First-principles data

* Ca5Sb3 [No. 193]: r2SCAN+rVV10 phonon contribution to the entropy (T = 50 K) 40.8 J/(mol K), phonon contribution to the entropy (T = 100 K) 120.0 J/(mol K), phonon contribution to the entropy (T = 200 K) 236.0 J/(mol K), phonon contribution to the entropy (T = 298 K) 311.2 J/(mol K), phonon contribution to the entropy (T = 600 K) 448.0 J/(mol K), phonon contribution to the entropy (T = 1000 K) 548.8 J/(mol K)
* Cu3Nb2O8 [No. 2]: r2SCAN phonon contribution to the entropy (T = 50 K) 25 J/(mol K), phonon contribution to the entropy (T = 100 K) 78 J/(mol K), phonon contribution to the entropy (T = 200 K) 186 J/(mol K), phonon contribution to the entropy (T = 298 K) 276 J/(mol K), phonon contribution to the entropy (T = 600 K) 469 J/(mol K), phonon contribution to the entropy (T = 1000 K) 627 J/(mol K)